DFT results

r2SCAN gives MoWV₁₄ [No. 65] a log moment slope with log volume of 11.1 and a hydrostatic bulk modulus of 164 GPa.
r2SCAN with HSE06 band edges gives Sn replacing Bi (SnBi) in lisiguangite (PtCuBiS₃) (at the allowed chemical potentials that minimize its formation energy) a formation energy with Fermi level in mid gap of 0.38 eV.
r2SCAN predicts that CuMg [No. 221] has an absorption of a small sphere in water (400 to 700 nm) of 12 μm²/μm³ and an absorption of a small sphere in water (700 to 1350 nm) of 2.9 μm²/μm³.
r2SCAN predicts that Mo₂ZrO₈ [No. 15] (-1.5% [001] uniaxial strain) has a static dielectric constant of 13.2.
r2SCAN with HSE06 band edges gives interstitial O in LaNbO4 [I41/a] (in the growth that favours it most) a formation energy with Fermi level in mid gap of 1.48 eV.
r2SCAN+rVV10 gives Cs2Ag2ZrTe4 [C222] an elastic constant (C11) of 44.6 GPa, an elastic constant (C12) of 15.5 GPa, an elastic constant (C13) of 11.0 GPa, an elastic constant (C22) of 31.1 GPa, an elastic constant (C23) of 15.9 GPa and an elastic constant (C33) of 45.4 GPa.
r2SCAN+U gives SnCoTeO₆ [No. 163] an elastic constant (C11) of 298 GPa, an elastic constant (C12) of 153 GPa, an elastic constant (C13) of 74.6 GPa, an elastic constant (C33) of 162 GPa, an elastic constant (C44) of 52.3 GPa and an elastic constant (C15) of -11.8 GPa.
r2SCANh gives BiSnRb [No. 20] a calculated least direct gap of 1.60 eV, a density of 5.77 g/cm³ and an energy above competing phases of 9 meV/atom.
r2SCAN predicts that the (100) surface of half-Heusler HfRhSb [F-43m] (ending in Rh over HfSb and, on the other side, ending in HfSb over Rh) has a mean surface energy of 1.98 J/m² and a mean tensile surface stress averaged over directions of 1.9 N/m.
r2SCAN predicts that NiAgSe₃ [No. 12] has an elastic constant (C46) of 6.1 GPa.
r2SCAN gives Cd2Ta2O7 [Fd-3m] (at 300 K) a cubic forces at classical thermal displacements percent of harmonic of 15, a four phonon percent of heat carrying phonons scattering of 28 and a tunnelling percent of conductivity of 42.
the learned potential PET-MAD, at its own relaxed structure and not DFT's predicts that CaSeO₃ [No. 14] has a volume in a learned potential, at its own relaxed structure of 14.20 Å³ per atom, a formation energy in a learned potential, at its own relaxed structures of -2.035 eV per atom and an energy above rivals in a learned potential, at its own relaxed structures of -81 meV per atom.
r2SCAN predicts that beta-Rh₂O₃ has a calculated least direct gap of 0.95 eV. In experiments on it, the band gap is 1.2 eV (III).
r2SCAN gives a Pb₃Au₄(114) slab [No. 63] a work function of 4.31 eV.
r2SCAN+rVV10 gives Zr₂BaSe₄ [No. 63] an interband ε2 (3 eV) of 5.9 and an interband ε2 (5 eV) of 8.4.
r2SCAN+rVV10 predicts that C₅H₁₂GaN [No. 14] has a hole mass (at 7° from the normal to the ab plane) of 0.93 m_e, a hole mass (at 7° from a) of 3.2 m_e and a hole mass (along b) of 4.1 m_e.